{"formula": "SrNiH3", "sg": "Pm-3m", "case": "(110)-oriented surface, no spin", "xc": "r²SCAN", "E_vac − EF [eV]": 2.77}
{"formula": "Sc7As4Te3", "sg": "R-3m", "case": "(10-14)-oriented surface", "xc": "PBEsol", "E_vac − EF [eV]": 3.31}
{"formula": "Co5Ga6", "sg": "Immm", "case": "(123)-oriented surface", "xc": "r²SCAN", "E_vac − EF [eV]": 4.72}
{"formula": "TaAl2Si", "sg": "I4/mmm", "case": "(110) surface", "xc": "r²SCAN", "E_vac − EF [eV]": 4.39}
{"formula": "TaNiSi", "sg": "R-3m", "case": "(11-20)-oriented surface, 7.7 Å film", "xc": "MS-B86bl", "E_vac − EF [eV]": 4.25}
{"formula": "CaRhZn", "sg": "Pnma", "case": "(010)-oriented surface, 8.7 Å film", "xc": "r²SCAN+SOC", "E_vac − EF [eV]": 3.39}
{"formula": "LiMgAgSi", "sg": "F-43m", "case": "(110)-oriented surface", "xc": "r²SCAN+rVV10", "E_vac − EF [eV]": 3.45}
{"formula": "TaWAu", "case": "(100)-cut slab, about 8 Å thick", "xc": "HISS", "E_vac − EF [eV]": 4.17}
{"formula": "Y2CoC", "sg": "Immm", "case": "(105)-oriented surface, top layer Y, then CoC", "xc": "r²SCAN+rVV10", "E_vac − EF [eV]": 3.20}
{"formula": "Nb4CoSi", "sg": "P4/mcc", "case": "(100) surface, no spin", "xc": "r²SCAN", "E_vac − EF [eV]": 4.31}
{"formula": "Sc2HfIr2", "sg": "P-3m1", "case": "(11-20)-oriented surface, 6.7 Å film", "xc": "vdW-DF3-opt2", "E_vac − EF [eV]": 4.06}
{"formula": "BaPt2As2", "sg": "I4/mmm", "case": "(112)-oriented surface", "xc": "r²SCAN", "E_vac − EF [eV]": 3.58}
{"formula": "Sc3HgN", "sg": "Pm-3m", "case": "(310)-oriented surface", "xc": "r²SCAN", "E_vac − EF [eV]": 3.07}
{"formula": "Rb6Au2Se", "sg": "Immm", "case": "(114)-oriented surface", "xc": "r²SCAN+rVV10", "E_vac − EF [eV]": 1.93}
{"formula": "iridium(VI) oxide (IrO3)", "sg": "Fd-3m", "case": "(211)-oriented surface", "xc": "r²SCAN", "E_vac − EF [eV]": 6.83}
{"formula": "Sc5RuGa4", "sg": "P4/mmm", "case": "(100)-oriented surface, top layer RuGa4, then 5 Sc", "xc": "r²SCAN", "E_vac − EF [eV]": 4.21}
{"formula": "Ni2RhS4", "sg": "Imma", "case": "(011) surface, ending in Ni over 4 S", "xc": "r²SCAN", "E_vac − EF [eV]": 6.07}
{"formula": "La8IrSe4S3", "sg": "R-3m", "case": "(0001)-oriented surface, top layer a half-occupied layer of Se, then 4 La", "xc": "r²SCAN+rVV10", "E_vac − EF [eV]": 4.23}
{"formula": "MgPt2Sn3", "sg": "P42/mcm", "case": "(101) surface", "xc": "r²SCAN", "E_vac − EF [eV]": 4.47}
{"formula": "Hf3Ta2Ge3", "sg": "P63/mcm", "case": "(10-11) surface", "xc": "r²SCAN", "E_vac − EF [eV]": 3.81}
{"formula": "VZn2", "sg": "I4/mmm", "case": "(109)-oriented surface", "xc": "r²SCAN", "E_vac − EF [eV]": 4.35}
{"formula": "LaPdAl4", "sg": "Cmcm", "case": "(001)-oriented surface, top layer Al, then LaPdAl", "xc": "r²SCAN", "E_vac − EF [eV]": 3.65}
{"formula": "dicobalt arsenide (Co2As)", "sg": "Amm2", "case": "(131)-oriented surface, top layer CoAs0.5 (out of CoAs), then 3 Co", "xc": "r²SCAN", "E_vac − EF [eV]": 4.47}
{"formula": "Cu3Au-type Ni3In", "case": "(111)-oriented surface, top layer Ni3In, then Ni3In", "xc": "r²SCAN", "E_vac − EF [eV]": 4.61}